First-principles data

We ran r²SCAN on Ac2Cu2O5 (C2/m) and found that its total magnetic moment per atom is 0.00 μB per atom.